HSE06+D3(BJ) predicts that 1T-tantalum disulfide has a volume of the unit cell (3 atoms) of 54.07 Å³ and a volume per atom of 18.02 Å³.
r2SCAN+rVV10 predicts that GeBi2Se4 (No. 8) has a unit cell volume (14 atoms) of 382.6 Å³.
r2SCAN meta-GGA predicts that Pr2(CN2)3 (No. 12) has a unit cell volume (22 atoms) of 318.6 Å³.
r2SCAN meta-GGA gives fcc iron a unit cell volume (4 atoms) of 48.56 Å³ and a volume per atom of 12.14 Å³.
optB86b-vdW gives Pt3Zn2Ga (Pmmm) a cell volume V (12 atoms) of 174.1 Å³.
MACE-MPA-0 (machine-learned potential) predicts that Ta2MoN3 (P-62m) has a unit cell volume of 65.97 Å³, a number of formula units Z of 1 and a volume per atom of 10.99 Å³.
PET-OMat-S (machine-learned potential) gives AgCuCd (No. 74) a unit cell volume of 209.7 Å³ and a number of atoms in the cell of 12.
PW91 gives Be12Pt (No. 139) a unit cell volume (26 atoms) of 217.7 Å³ and a volume per atom of 8.373 Å³.
r2SCAN+SOC gives Ta3Al (Cmcm) a unit-cell volume of 277.1 Å³, a number of formula units Z of 4 and a volume per atom of 17.32 Å³.
r2SCAN meta-GGA predicts that SrMo2O7 (No. 14) has a conventional cell volume of 634.0 Å³ and a number of atoms in the cell of 40.
GGA-PBEsol predicts that Au2In (No. 36) has a unit-cell volume of 229.1 Å³, a number of formula units Z of 4 and a volume per atom of 19.09 Å³.
r2SCAN meta-GGA predicts that TiWN2 (No. 7) has a unit cell volume of 78.24 Å³, a number of atoms in the cell of 8 and a volume per atom of 9.780 Å³.
r2SCAN meta-GGA predicts that hafnium silicate (No. 113) has a volume of the conventional unit cell (Z = 2) of 119.9 Å³.
r2SCAN+rVV10 gives K2HBr (No. 62) a unit cell volume (16 atoms) of 460.2 Å³.
r2SCAN meta-GGA gives Ag2S3 (No. 43) a unit cell volume (Z = 8) of 944.4 Å³ and a volume per atom of 23.61 Å³.
r2SCAN meta-GGA gives SrAl2H2 (P-3m1) a cell volume of 84.40 Å³ and a number of formula units Z of 1.